First-principles data

| Formula | Space group | Functional | Atomic volume [A^3/atom] |
|---|---|---|---|
| ScTiNi4 | F-43m | PET-OMat-S (machine-learned potential) | 13.0 |